First-principles data

Ag5Au (space group Cmmm)
functional: r2SCAN
modulus of rigidity (G): 29.4 GPa
modulus of elasticity: 81.0 GPa
Poisson's ratio ν: 0.38
density ρ: 11.8 g/cm^3
bulk modulus: 111 GPa
universal anisotropy index A^U: 1.3

Na$_2$Y$_2$HfSe$_6$ (space group C2/m)
functional: r2SCAN+rVV10
energy offset between the first and second valence bands: 0.00 eV

SrCu(TeO$_3$)$_2$ (space group C2/c)
functional: r2SCAN+U
Weiss constant θ: -13 K

YGe on top of 6H-SiC(000$\bar{1}$)
functional: r2SCAN with HSE06 band edges
remark: this method failed its lab check
n-type barrier height: 2.11 eV
p-type barrier height: 0.80 eV

BaGeTeO$_6$ (space group P$\bar{6}$c2), free carriers (electrons)
functional: HSE06 + SOC
maximum power factor divided by relaxation time at 300 K: 2.8 ×10¹⁰ W/(m K² s)
maximum power factor divided by relaxation time at 600 K: 8.3 ×10¹⁰ W/(m K² s)
maximum power factor divided by relaxation time at 900 K: 14 ×10¹⁰ W/(m K² s)

Na$_2$NiCrF$_7$ (space group Imma)
functional: HSE06
calculated smallest direct band-gap energy E$_g$,dir: 5.41 eV

FeNi$_3$Pd$_6$ (space group P2$_1$/m)
functional: r2SCAN
occupation n_3d per Fe atom: 6.4
Fe 3d-band center vs. E$_F$ (occupied states): -3.87 eV
occupation n_3d per Ni atom: 8.7
Ni 3d-band center vs. E$_F$ (occupied states): -2.05 eV
occupation n_4d per Pd atom: 9.3
Pd 4d-band center vs. E$_F$ (occupied states): -3.13 eV

NaYSiO$_4$ (space group Pnma)
functional: HSE06
calculated band gap: 6.08 eV

TaIrCu$_4$ (space group F$\bar{4}$3m)
functional: r2SCAN
density ρ: 13.83 g/cm^3
average nearest-neighbor distance: 2.502 Å
cell length a: 6.704 Å
mean bond length between the Ir site and its 16 nearest neighbours: 2.810 Å

SrMn$_3$(BO$_3$)$_4$ (space group C2)
functional: r2SCAN+U
average net Bader charge per Sr atom: 1.66 e
average net Bader charge per Mn atom: 1.98 e
average net Bader charge per B atom: 2.42 e
average net Bader charge per O atom: -1.44 e

CsAgTcBr$_6$ (space group P312)
functional: r2SCAN+rVV10
total magnetic moment per atom: 0.00 μB/atom

Sr$_3$Mn$_2$FeO$_9$ (space group P$\bar{3}$m1)
functional: r2SCAN+U
K$_0$: 172 GPa